cubic RuIrGaAl in F4̄3m by r2SCAN meta-GGA -> DOS at EF with SOC 0.27 per eV per atom